DFT results

Mg2Ga4Al (space group I4/mmm)
functional: DFT-r2SCAN
convex hull distance ΔE_hull: 19 meV per atom
cohesion energy: 2.73 eV per atom
electronic density of states at the Fermi level N(EF): 0.24 per eV per atom
unenhanced Sommerfeld coefficient γ: 3.92 mJ/(mol K²)
ρ: 4.50 g cm⁻³

Mn-Pd-Au compound MnPd2Au9 (space group P4/mmm, tetragonal)
functional: DFT-r2SCAN
convex hull distance ΔE_hull: 24 meV per atom
cohesion energy: 3.65 eV per atom
electronic density of states at the Fermi level N(EF): 0.32 per eV per atom
unenhanced Sommerfeld coefficient γ: 9.1 mJ/(mol K²)
ρ: 16.73 g cm⁻³
formation energy with SOC: -0.140 eV per atom

Cu3FeS8 (space group R-3)
functional: DFT-r2SCAN
convex hull distance ΔE_hull: 21 meV per atom
cohesion energy: 3.59 eV per atom
electronic density of states at the Fermi level N(EF): 0.36 per eV per atom
unenhanced Sommerfeld coefficient γ: 10.3 mJ/(mol K²)
ρ: 4.55 g cm⁻³
measured: Cu3FeS8 (fukuchilite, Pa-3): density = 4.86 g/cm³ (natural mineral, intergrown with pyrite and covellite)

Sr-Cu-Ga compound SrCu2Ga3 (space group P6/mmm, hexagonal)
functional: DFT-r2SCAN
convex hull distance ΔE_hull: 43 meV per atom
cohesion energy: 3.34 eV per atom
electronic density of states at the Fermi level N(EF): 0.26 per eV per atom
unenhanced Sommerfeld coefficient γ: 3.72 mJ/(mol K²)
ρ: 6.69 g cm⁻³

MgCu (space group Pm-3m)
functional: DFT-r2SCAN
convex hull distance ΔE_hull: 50 meV per atom
cohesion energy: 2.86 eV per atom
electronic density of states at the Fermi level N(EF): 0.28 per eV per atom
unenhanced Sommerfeld coefficient γ: 1.32 mJ/(mol K²)
ρ: 4.81 g cm⁻³

La3SnO2 (space group I4/mmm)
functional: DFT-r2SCAN
convex hull distance ΔE_hull: 16 meV per atom
cohesion energy: 5.86 eV per atom
electronic density of states at the Fermi level N(EF): 0.35 per eV per atom
unenhanced Sommerfeld coefficient γ: 4.98 mJ/(mol K²)
ρ: 6.61 g cm⁻³
formation energy with SOC: -2.406 eV per atom

hafnium tantalum nitride (HfTaN2) (space group Pbcm, orthorhombic)
functional: DFT-r2SCAN
convex hull distance ΔE_hull: 102 meV per atom
cohesion energy: 7.51 eV per atom
electronic density of states at the Fermi level N(EF): 0.28 per eV per atom
unenhanced Sommerfeld coefficient γ: 2.64 mJ/(mol K²)
ρ: 14.53 g cm⁻³
formation energy with SOC: -1.530 eV per atom

MoO2 (molybdenum dioxide) (space group Pnma, orthorhombic)
functional: r²SCAN+U
convex hull distance ΔE_hull: 83 meV per atom
electronic density of states at the Fermi level N(EF): 0.06 per eV per atom
unenhanced Sommerfeld coefficient γ: 0.45 mJ/(mol K²)
ρ: 5.95 g cm⁻³
measured: MoO2 (distorted rutile, P21/c): density = 6.47 g/cm³